Calculated properties

rhombohedral WRu3Si4 (R3) by DFT-r2SCAN -> softest optical mode frequency at q = 0 (negative if unstable) 139.8 1/cm
hexagonal Rb3Bi by HSE06 with spin–orbit coupling -> undoped electrical conductivity over relaxation time at 300 K 1.6 ×10¹⁸ per Ω m s, undoped electrical conductivity over relaxation time at 600 K 3.9 ×10¹⁸ per Ω m s, undoped electrical conductivity over relaxation time at 900 K 6.5 ×10¹⁸ per Ω m s